Calculated properties

compound; space group; method; remark; result
Sr₂RuO₅; Pnma; r2SCAN; has imaginary modes; largest imaginary phonon frequency -164 cm⁻¹
Bi3O2S3; I4/mmm; r²SCAN+rVV10; has imaginary modes; "largest imaginary phonon frequency -9 cm⁻¹; max. phonon frequency 528 cm⁻¹"
Ca2BiMnO6; C2/m; r²SCAN+U; has imaginary modes; "largest imaginary phonon frequency -130 cm⁻¹; max. phonon frequency 696 cm⁻¹; highest long-wavelength LO phonon frequency ω_LO 684 cm⁻¹"
AgVO(AsO₄); C2/c; r²SCAN+U; has imaginary modes; "largest imaginary phonon frequency -344 cm⁻¹; max. phonon frequency 898 cm⁻¹"
Ba₄InNb₃O₁₂; Im3̄m; r2SCAN; has imaginary modes; largest imaginary phonon frequency -179 cm⁻¹
MnInF₄; P1̄; r²SCAN+U; has imaginary modes; "largest imaginary phonon frequency -67 cm⁻¹; max. phonon frequency 492 cm⁻¹; highest long-wavelength LO phonon frequency ω_LO 492 cm⁻¹"
BaAgNbS₄; P2₁/m; r²SCAN+rVV10; has imaginary modes; "largest imaginary phonon frequency -16 cm⁻¹; max. phonon frequency 485 cm⁻¹; highest long-wavelength LO phonon frequency ω_LO 485 cm⁻¹"
fresnoite-type Ba₂VSi₂O₈; -; r²SCAN+U; has imaginary modes; "largest imaginary phonon frequency -27 cm⁻¹; max. phonon frequency 1092 cm⁻¹; highest long-wavelength LO phonon frequency ω_LO 1089 cm⁻¹"
Ni₂VSn; C2/m; r2SCAN; has imaginary modes; "largest imaginary phonon frequency -23 cm⁻¹; max. phonon frequency 255 cm⁻¹"
BiO₂; P4₂/mnm; r2SCAN; has imaginary modes; largest imaginary phonon frequency -402 cm⁻¹
LaWN₃; Amm2; r2SCAN; has imaginary modes; largest imaginary phonon frequency -129 cm⁻¹
SrGd₂Al₂O₇; I4/mmm; r2SCAN; has imaginary modes; "largest imaginary phonon frequency -57 cm⁻¹; max. phonon frequency 800 cm⁻¹; highest long-wavelength LO phonon frequency ω_LO 771 cm⁻¹"
SrAgBi; P6₃/mmc; r²SCAN+rVV10; has imaginary modes; largest imaginary phonon frequency -19 cm⁻¹
WMo2Se4S2; P3m1; r²SCAN+rVV10; has imaginary modes; "largest imaginary phonon frequency -10 cm⁻¹; max. phonon frequency 425 cm⁻¹"